{"compound": "intermetallic Dy2NiSn6", "space_group": "Cmmm", "method": "r²SCAN", "conventional cell volume (Z = 2) [Å³]": 432.2}
{"compound": "half-Heusler PtMnSb", "method": "r²SCAN", "conventional cell volume (Z = 4) [Å³]": 240.2, "volume per atom [Å³]": 20.02}
{"compound": "hafnium indium germanide Hf4InGe", "space_group": "Cmmm", "method": "GAM", "conventional cell volume (12 atoms) [Å³]": 250.6}
{"compound": "B2 TiCu", "space_group": "Pm-3m", "method": "GGA-PBE", "conventional cell volume (Z = 1) [Å³]": 29.38}
{"compound": "luzonite-type Ga0.75In0.25As", "method": "GFN1-xTB (tight binding)", "conventional cell volume (8 atoms) [Å³]": 194.4}
{"compound": "Nb2Ru3Al", "space_group": "P4/mmm", "method": "GGA-PBEsol", "conventional cell volume [Å³]": 88.38, "number of formula units Z": 1}
{"compound": "magnesium manganese titanium oxide MgMnTi2O6", "space_group": "R3", "method": "r2SCAN+U", "conventional cell volume (hexagonal axes) [Å³]": 317.1, "number of formula units Z": 3}
{"compound": "hafnium tantalum molybdenum carbide HfTa2Mo3C6", "space_group": "P4/mmm", "method": "PET-MAD-S 1.6 (machine-learned potential)", "conventional cell volume (12 atoms) [Å³]": 130.5, "volume per atom [Å³]": 10.87}
{"compound": "ordered Zr0.5Ti0.5S2", "space_group": "Cmmm", "method": "GGA-PBEsol", "conventional cell volume [Å³]": 249.7, "number of atoms in the cell": 12, "volume per atom [Å³]": 20.81}
{"compound": "ordered BeSn0.5Si0.5SbAs", "space_group": "P1", "method": "r²SCAN", "conventional cell volume (8 atoms) [Å³]": 187.0, "volume per atom [Å³]": 23.37}
{"compound": "zirconium iron germanide ZrFe5Ge", "space_group": "Pmn2_1", "method": "r²SCAN", "conventional cell volume [Å³]": 196.6, "number of formula units Z": 2, "volume per atom [Å³]": 14.04}
{"compound": "ordered MgSn0.5Si0.5N2", "space_group": "I-42m", "method": "HSE", "conventional cell volume (16 atoms) [Å³]": 192.0}
{"compound": "VPd6In", "space_group": "P4/mmm", "method": "PET-OMat-S (machine-learned potential)", "conventional cell volume [Å³]": 124.2, "number of atoms in the cell": 8, "volume per atom [Å³]": 15.53}
{"compound": "cerium ruthenium bismuth oxide CeRuBiO", "space_group": "P4/nmm", "method": "MS1", "conventional cell volume [Å³]": 160.0, "number of atoms in the cell": 8}
{"compound": "h-BN-type MgO", "method": "GGA-PBE", "conventional cell volume [Å³]": 45.52, "number of formula units Z": 2}
{"compound": "KTi(CO3)(PO4)", "space_group": "P21", "method": "r²SCAN", "conventional cell volume (Z = 2) [Å³]": 307.1}
{"compound": "SnTeS4", "space_group": "P-1", "method": "r2SCAN+D3(BJ)", "conventional cell volume [Å³]": 576.0, "number of formula units Z": 4}
{"compound": "Lu3InC6N12", "space_group": "R3", "method": "r2SCAN+SOC", "conventional cell volume (hexagonal axes, 66 atoms) [Å³]": 983.6, "volume per atom [Å³]": 14.90}
{"compound": "intermetallic Zr16Au17In15", "space_group": "I-43m", "method": "r²SCAN", "conventional cell volume (Z = 2) [Å³]": 2160}
{"compound": "full-Heusler Pd2MgSb", "method": "DFT-LDA", "conventional cell volume (16 atoms) [Å³]": 262.4, "volume per atom [Å³]": 16.40}
{"compound": "barium lanthanum tantalum oxide Ba2LaTaO6", "space_group": "Fm-3m", "method": "PET-OMAD-S (machine-learned potential)", "conventional cell volume [Å³]": 661.4, "number of atoms in the cell": 40, "volume per atom [Å³]": 16.53}
{"compound": "gallium aluminum selenide GaAlSe3", "space_group": "Cm", "method": "PET-MAD-S 1.6+D3(BJ) (machine-learned potential)", "conventional cell volume (20 atoms) [Å³]": 443.2, "volume per atom [Å³]": 22.16}
{"compound": "CaAl2HfO6", "space_group": "Imm2", "method": "GGA-PBEsol", "conventional cell volume [Å³]": 197.6, "number of formula units Z": 2}
{"compound": "Pb3CdSTe3", "space_group": "R3m", "method": "GGA-PBEsol", "conventional cell volume (hexagonal axes) [Å³]": 711.9, "number of formula units Z": 3, "volume per atom [Å³]": 29.66}